Calculated properties

At the DFT (PBEsol) level, In3Al3P5Sb [P3m1] shows a unit cell volume (12 atoms) of 288.9 Å³ and a volume per atom of 24.08 Å³. At the r²SCANh level, thallium copper zinc sulfide (TlCuZn14S16) [Cm] shows a cell volume V (64 atoms) of 1274 Å³. At the r²SCAN+D3 level, RbOH [Cmc2_1] shows a volume of the unit cell (12 atoms) of 183.8 Å³. According to r2SCAN meta-GGA, AlBO3 [Cmcm] has a unit cell volume of 166.2 Å³ and a number of atoms in the cell of 20. According to DFT (PBEsol), the Lu-Pd-Ag compound Lu2PdAg [P4/mmm] has a unit cell volume (Z = 1) of 81.97 Å³. According to SevenNet-l3i5 (machine-learned potential), Ti2TaNbNi4Al8 [Fmm2] has a unit cell volume of 917.7 Å³ and a number of atoms in the cell of 64. At the r2SCAN meta-GGA level, indium aluminum antimonide (In4AlSb5) [Cm] shows a unit-cell volume of 679.5 Å³, a number of atoms in the cell of 20 and a volume per atom of 33.97 Å³. At the r²SCAN+D4 level, In2PAs [P3m1] shows a cell volume V of 107.2 Å³, a number of atoms in the cell of 4 and a volume per atom of 26.81 Å³.